{"compound": "Ti-Rh-Pd compound Ti2Rh3Pd3", "space_group": "Pmmm", "method": "DFT (r2SCAN)", "energy above hull [meV/atom]": 42, "cohesive energy [eV/atom]": 5.37, "states at Fermi level [per eV per atom]": 0.90, "unenhanced Sommerfeld coefficient [mJ/(mol K²)]": 17.04, "density [g/cm³]": 10.49}
{"compound": "La2Ni4IrGe3", "space_group": "P-4m2", "method": "DFT (r2SCAN)", "energy above hull [meV/atom]": 78, "cohesive energy [eV/atom]": 5.10, "states at Fermi level [per eV per atom]": 0.82, "unenhanced Sommerfeld coefficient [mJ/(mol K²)]": 19.3, "density [g/cm³]": 8.99, "formation energy with spin-orbit coupling [eV/atom]": -0.580}
{"compound": "Ag3Bi3SnSe8", "space_group": "R-3m", "method": "r²SCAN+rVV10", "energy above hull [meV/atom]": 5, "cohesive energy [eV/atom]": 3.16, "states at Fermi level [per eV per atom]": 0.015, "unenhanced Sommerfeld coefficient [mJ/(mol K²)]": 0.6, "density [g/cm³]": 7.38, "formation energy with spin-orbit coupling [eV/atom]": -0.297}
{"compound": "titanium cobalt silicide (Ti2CoSi2)", "space_group": "C2/m", "method": "DFT (r2SCAN)", "energy above hull [meV/atom]": 23, "cohesive energy [eV/atom]": 5.44, "states at Fermi level [per eV per atom]": 0.47, "unenhanced Sommerfeld coefficient [mJ/(mol K²)]": 5.60, "density [g/cm³]": 5.08}
{"compound": "Ba-Sn-Bi compound Ba2Sn2Bi", "space_group": "Cmmm", "method": "r²SCAN+rVV10", "energy above hull [meV/atom]": 36, "cohesive energy [eV/atom]": 3.63, "states at Fermi level [per eV per atom]": 0.32, "unenhanced Sommerfeld coefficient [mJ/(mol K²)]": 3.70, "density [g/cm³]": 6.62, "formation energy with spin-orbit coupling [eV/atom]": -0.845}
{"compound": "Zr-Nb-Ir compound ZrNbIr6", "space_group": "P4/mmm", "method": "DFT (r2SCAN)", "energy above hull [meV/atom]": 0.0, "cohesive energy [eV/atom]": 7.61, "states at Fermi level [per eV per atom]": 0.45, "unenhanced Sommerfeld coefficient [mJ/(mol K²)]": 8.40, "density [g/cm³]": 18.34, "formation energy with spin-orbit coupling [eV/atom]": -0.743}
{"compound": "Ti5Al2C2N", "space_group": "R-3m", "method": "DFT (r2SCAN)", "energy above hull [meV/atom]": 7, "cohesive energy [eV/atom]": 6.10, "states at Fermi level [per eV per atom]": 0.41, "unenhanced Sommerfeld coefficient [mJ/(mol K²)]": 9.6, "density [g/cm³]": 4.28}
{"compound": "lanthanum iridium antimonide (LaIrSb2)", "space_group": "Cmmm", "method": "r²SCAN+rVV10", "energy above hull [meV/atom]": 99, "cohesive energy [eV/atom]": 5.20, "states at Fermi level [per eV per atom]": 0.12, "unenhanced Sommerfeld coefficient [mJ/(mol K²)]": 1.08, "density [g/cm³]": 9.46, "formation energy with spin-orbit coupling [eV/atom]": -0.826}
{"compound": "silver rhodium bromide (Ag5RhBr12)", "space_group": "C2/m", "method": "r²SCAN+rVV10", "energy above hull [meV/atom]": 35, "cohesive energy [eV/atom]": 2.54, "states at Fermi level [per eV per atom]": 0.71, "unenhanced Sommerfeld coefficient [mJ/(mol K²)]": 30.2, "density [g/cm³]": 5.61}
{"compound": "W-Ir-Pt compound W2Ir5Pt", "space_group": "Amm2", "method": "DFT (r2SCAN)", "energy above hull [meV/atom]": 48, "cohesive energy [eV/atom]": 7.46, "states at Fermi level [per eV per atom]": 0.60, "unenhanced Sommerfeld coefficient [mJ/(mol K²)]": 11.20, "density [g/cm³]": 21.71, "formation energy with spin-orbit coupling [eV/atom]": -0.298}
{"compound": "strontium gold tin silicide (Sr3Au6Sn2Si)", "space_group": "P-3m1", "method": "DFT (r2SCAN)", "energy above hull [meV/atom]": 105, "cohesive energy [eV/atom]": 3.66, "states at Fermi level [per eV per atom]": 0.35, "unenhanced Sommerfeld coefficient [mJ/(mol K²)]": 10.0, "density [g/cm³]": 9.20, "formation energy with spin-orbit coupling [eV/atom]": -0.569}
{"compound": "barium manganese silver phosphide (BaMnAgP)", "space_group": "P4/nmm", "method": "DFT (r2SCAN)", "energy above hull [meV/atom]": 70, "cohesive energy [eV/atom]": 3.58, "states at Fermi level [per eV per atom]": 0.32, "unenhanced Sommerfeld coefficient [mJ/(mol K²)]": 3.04, "density [g/cm³]": 5.75}
{"compound": "Ni-Cu-Ga compound Ni2CuGa", "space_group": "P4/mmm", "method": "DFT (r2SCAN)", "energy above hull [meV/atom]": 0.0, "cohesive energy [eV/atom]": 4.27, "states at Fermi level [per eV per atom]": 0.28, "unenhanced Sommerfeld coefficient [mJ/(mol K²)]": 2.60, "density [g/cm³]": 9.20}
{"compound": "Y-Fe-Ag compound Y3FeAg", "space_group": "P21/m", "method": "DFT (r2SCAN)", "energy above hull [meV/atom]": 61, "cohesive energy [eV/atom]": 4.06, "states at Fermi level [per eV per atom]": 0.65, "unenhanced Sommerfeld coefficient [mJ/(mol K²)]": 7.70, "density [g/cm³]": 5.64}
{"compound": "W-Ni-Ir compound W2NiIr", "space_group": "Pmmm", "method": "DFT (r2SCAN)", "energy above hull [meV/atom]": 92, "cohesive energy [eV/atom]": 7.02, "states at Fermi level [per eV per atom]": 0.63, "unenhanced Sommerfeld coefficient [mJ/(mol K²)]": 5.92, "density [g/cm³]": 18.24, "formation energy with spin-orbit coupling [eV/atom]": -0.082}
{"compound": "Ti5Ge", "space_group": "Cmmm", "method": "DFT (r2SCAN)", "energy above hull [meV/atom]": 67, "cohesive energy [eV/atom]": 4.82, "states at Fermi level [per eV per atom]": 0.77, "unenhanced Sommerfeld coefficient [mJ/(mol K²)]": 10.92, "density [g/cm³]": 5.21}
{"compound": "Sr-Y-In compound SrYIn2", "space_group": "P4/mmm", "method": "DFT (r2SCAN)", "energy above hull [meV/atom]": 73, "cohesive energy [eV/atom]": 3.20, "states at Fermi level [per eV per atom]": 0.55, "unenhanced Sommerfeld coefficient [mJ/(mol K²)]": 5.16, "density [g/cm³]": 5.73}
{"compound": "Hf-Ni compound Hf2Ni", "space_group": "I4/mcm", "method": "DFT (r2SCAN)", "energy above hull [meV/atom]": 13, "cohesive energy [eV/atom]": 6.11, "states at Fermi level [per eV per atom]": 0.65, "unenhanced Sommerfeld coefficient [mJ/(mol K²)]": 4.56, "density [g/cm³]": 12.98, "formation energy with spin-orbit coupling [eV/atom]": -0.328}
{"compound": "Hf-Pd-In compound HfPd4In3", "space_group": "I4/mmm", "method": "DFT (r2SCAN)", "energy above hull [meV/atom]": 17, "cohesive energy [eV/atom]": 4.40, "states at Fermi level [per eV per atom]": 0.23, "unenhanced Sommerfeld coefficient [mJ/(mol K²)]": 4.40, "density [g/cm³]": 11.23, "formation energy with spin-orbit coupling [eV/atom]": -0.655}
{"compound": "PdAgZn4", "space_group": "F-43m", "method": "DFT (r2SCAN)", "energy above hull [meV/atom]": 82, "cohesive energy [eV/atom]": 2.33, "states at Fermi level [per eV per atom]": 0.30, "unenhanced Sommerfeld coefficient [mJ/(mol K²)]": 4.26, "density [g/cm³]": 9.15}
{"compound": "cerium palladium phosphide (Ce6Pd6P17)", "space_group": "I-43m", "method": "DFT (r2SCAN)", "energy above hull [meV/atom]": 36, "cohesive energy [eV/atom]": 4.64, "states at Fermi level [per eV per atom]": 0.25, "unenhanced Sommerfeld coefficient [mJ/(mol K²)]": 16.8, "density [g/cm³]": 5.92}
{"compound": "calcium palladium silicide (Ca3PdSi3)", "space_group": "C2/m", "method": "DFT (r2SCAN)", "energy above hull [meV/atom]": 10, "cohesive energy [eV/atom]": 4.17, "states at Fermi level [per eV per atom]": 0.31, "unenhanced Sommerfeld coefficient [mJ/(mol K²)]": 5.18, "density [g/cm³]": 3.41}
{"compound": "PdCu2SiSe4", "space_group": "I-42m", "method": "DFT (r2SCAN)", "energy above hull [meV/atom]": 90, "cohesive energy [eV/atom]": 3.64, "states at Fermi level [per eV per atom]": 0.45, "unenhanced Sommerfeld coefficient [mJ/(mol K²)]": 8.40, "density [g/cm³]": 5.69}
{"compound": "Ti-Zn-In compound Ti2Zn3In3", "space_group": "Pmmm", "method": "DFT (r2SCAN)", "energy above hull [meV/atom]": 25, "cohesive energy [eV/atom]": 2.82, "states at Fermi level [per eV per atom]": 0.34, "unenhanced Sommerfeld coefficient [mJ/(mol K²)]": 6.40, "density [g/cm³]": 7.54}
{"compound": "La-Ni-Zn compound La3Ni2Zn2", "space_group": "C2/m", "method": "DFT (r2SCAN)", "energy above hull [meV/atom]": 11, "cohesive energy [eV/atom]": 3.75, "states at Fermi level [per eV per atom]": 0.94, "unenhanced Sommerfeld coefficient [mJ/(mol K²)]": 15.54, "density [g/cm³]": 6.69}
{"compound": "zirconium niobium copper germanide (ZrNbCu2Ge4)", "space_group": "P4mm", "method": "DFT (r2SCAN)", "energy above hull [meV/atom]": 0.0, "cohesive energy [eV/atom]": 4.83, "states at Fermi level [per eV per atom]": 0.18, "unenhanced Sommerfeld coefficient [mJ/(mol K²)]": 3.44, "density [g/cm³]": 7.91}
{"compound": "Ag-Au-In compound AgAu9In2", "space_group": "P4/mmm", "method": "DFT (r2SCAN)", "energy above hull [meV/atom]": 16, "cohesive energy [eV/atom]": 3.30, "states at Fermi level [per eV per atom]": 0.28, "unenhanced Sommerfeld coefficient [mJ/(mol K²)]": 7.9, "density [g/cm³]": 16.16, "formation energy with spin-orbit coupling [eV/atom]": -0.096}
{"compound": "Fe-Pt-Cu compound FePt7Cu4", "space_group": "C2/m", "method": "DFT (r2SCAN)", "energy above hull [meV/atom]": 45, "cohesive energy [eV/atom]": 5.18, "states at Fermi level [per eV per atom]": 0.53, "unenhanced Sommerfeld coefficient [mJ/(mol K²)]": 14.9, "density [g/cm³]": 16.62, "formation energy with spin-orbit coupling [eV/atom]": -0.164}
{"compound": "NbAu3Zn2", "space_group": "P4/mmm", "method": "DFT (r2SCAN)", "energy above hull [meV/atom]": 10, "cohesive energy [eV/atom]": 3.48, "states at Fermi level [per eV per atom]": 0.37, "unenhanced Sommerfeld coefficient [mJ/(mol K²)]": 5.22, "density [g/cm³]": 13.88, "formation energy with spin-orbit coupling [eV/atom]": -0.223}
{"compound": "Ti6In2Ge", "space_group": "P-62m", "method": "DFT (r2SCAN)", "energy above hull [meV/atom]": 53, "cohesive energy [eV/atom]": 4.41, "states at Fermi level [per eV per atom]": 0.69, "unenhanced Sommerfeld coefficient [mJ/(mol K²)]": 14.67, "density [g/cm³]": 5.94}
{"compound": "Zr-Au compound Zr2Au", "space_group": "C2/m", "method": "DFT (r2SCAN)", "energy above hull [meV/atom]": 78, "cohesive energy [eV/atom]": 5.31, "states at Fermi level [per eV per atom]": 0.76, "unenhanced Sommerfeld coefficient [mJ/(mol K²)]": 5.34, "density [g/cm³]": 9.97, "formation energy with spin-orbit coupling [eV/atom]": -0.395}
{"compound": "Mn-Ga-Al compound MnGaAl2", "space_group": "I4/mmm", "method": "DFT (r2SCAN)", "energy above hull [meV/atom]": 23, "cohesive energy [eV/atom]": 3.49, "states at Fermi level [per eV per atom]": 0.33, "unenhanced Sommerfeld coefficient [mJ/(mol K²)]": 3.08, "density [g/cm³]": 5.07}